Computed values

r²SCAN+rVV10 shifted to the HSE06 gap predicts that Tl$_{2}$ReBr$_{2}$Cl$_{4}$ (space group I4/mmm) has a refractive index n (λ → ∞) of 2.15, an ε$_{inf}$ of 4.63, a RI at 589 nm of 2.26, a Δn (long-wavelength limit) of 0.026, a birefringence value (Δn) at λ = 589 nm of 0.046 and a constringence of 12. r²SCAN shifted to the HSE06 gap predicts that Sr$_{3}$C$_{3}$Te (space group P-6m2) has a refractive index n (λ → ∞) of 2.35, an ε$_{inf}$ of 5.54, a RI at 589 nm of 2.72, a Δn (long-wavelength limit) of 0.517, a birefringence value (Δn) at λ = 589 nm of 1.081 and a photon energy at which the direct absorption coefficient reaches 1 μm⁻¹ of 2.36 eV.